Computed values

formula, space group, case, functional, result, observed
Ba3Sc2H2O5, "I4/mmm, no. 139", -, r²SCAN+rVV10, density 4.90 g/cm³; cohesive energy 5.58 eV/atom, -
L12 TaRh3, -, -, DFT (r2SCAN), density 14.10 g/cm³; cohesive energy 6.72 eV/atom; states at Fermi level 0.467 per eV per atom, -
Na2BiSbSe4, "P2/m, no. 10", -, r²SCAN+rVV10, net moment 0.0 μB/atom, -
Cs2KNaTe2, "Cmcm, no. 63", element: Cs, "PBEsol, harmonic", root-mean-square displacement of Cs along one axis at 298 K by PBEsol 0.187 Å, -
FeCoNi(11-20) surface, "P3m1, no. 156", 3.7 Å film, DFT (PBEsol), net moment 1.7 μB/atom, -
CuTaS2, "P6_3/mmc, no. 194", -, DFT (r2SCAN), volume 18 Å³/atom, -
La2GeCl2, P-3m1, -, r²SCAN+rVV10, theoretical band gap 0.7 eV, -
"SiC: 4H-SiC with 2 N and 1 Si added, structure be3692", -, -, PBEsol, energy from the start -0.72 eV, -
TaVNbCN2, Amm2, +3% biaxial strain in the (010) plane, DFT (LDA), density of states within about 0.4 eV of the Fermi level 0.307 states/eV per atom, -
C15 CaAl2, "Fd-3m, no. 227", -, DFT (r2SCAN), bulk modulus 61 GPa, bulk modulus = 47 GPa
GaAlAsSb, "R3m, no. 160", -, rev-vdW-DF2, lowest optical phonon at the zone centre (negative if imaginary) 46.14 cm⁻¹, -
K2CoFeO4, I-4, -, r²SCAN+U, energy of formation -1.6 eV/atom, -
rock-salt CaS, Fm-3m, -, an optimally tuned hybrid, theoretical band gap 4.2 eV, "band gap = 4.43 eV (NaCl structure, 2 K, indirect, X-Gamma)"
LaPSeS3, I41cd, -, r²SCAN+rVV10, largest Brillouin figure n⁷p²/ρv 1162 10⁻⁹ m² s/kg; change of the mean refractive index with pressure 29.39 10⁻³ per GPa; largest stress-optic coefficient 13.76 per TPa; largest acousto-optic figure of merit for longitudinal sound 40.01 10⁻¹⁵ s³/kg, -
NaPt2S3, "R-3m, no. 166", -, r²SCAN+rVV10, "lowest optical vibration at Γ 67 cm⁻¹; highest vibration at Γ, with the longitudinal shift 358 cm⁻¹", -
ZrSBr, "Pmmn, no. 59", -, rev-vdW-DF2, density 4.67 g/cm³; energy above competing phases -2 meV/atom; states at Fermi level 0.39 per eV per atom, -